Simulation summary

Calculations on monoclinic Sr₂HgO₂Cl₂ (No. 12) ((001) in-plane biaxial strain of +1%) with HSE06+BSE yield an Eb^exc of the direct-exciton ground state of 1.387 eV, an E_opt (first bright exciton) of 4.550 eV and a n at 589 nm including e–h interaction of 1.970.
Calculations on trigonal RbScZnBr₆ (No. 149) with HSE06+BSE yield an Eb^exc of the direct-exciton ground state of 1.082 eV, an E_opt (first bright exciton) of 3.158 eV and a n at 589 nm including e–h interaction of 2.055.
With HSE06+BSE, we obtain for monoclinic BiNbO₄ (No. 5) (in the unit cell of BiVO₄) an Eb^exc of the direct-exciton ground state of 0.663 eV, a 589 nm reflectivity of 14.22 % and an index of refraction n for 589 nm light of 2.211.
With HSE06+BSE, we obtain for trigonal RaAs₂O₆ (No. 162) an Eb^exc of the direct-exciton ground state of 0.684 eV and a n at 589 nm including e–h interaction of 1.923.
With HSE06+BSE, we obtain for tetragonal Na₂Li₂Cl₃Br (No. 123) an Eb^exc of the direct-exciton ground state of 0.762 eV, an E_opt (first bright exciton) of 5.799 eV and a n at 589 nm including e–h interaction of 1.842.
Calculations on Cs2NaYCl6 (Fm-3m) with G0W0+BSE yield an Eb^exc of the direct-exciton ground state of 1.800 eV, an E_opt (first bright exciton) of 6.830 eV and a n at 589 nm including e–h interaction of 1.700.
Calculations on Sr3Al3Si2NbO14 (P321) with HSE06+BSE yield an Eb^exc of the direct-exciton ground state of 2.042 eV, an E_opt (first bright exciton) of 3.668 eV and a n at 589 nm including e–h interaction of 1.813.
Calculations on tetragonal NaMgBN₂ (No. 119) with HSE06+BSE yield an Eb^exc of the direct-exciton ground state of 1.156 eV, an E_opt (first bright exciton) of 3.402 eV and a n at 589 nm including e–h interaction of 1.893.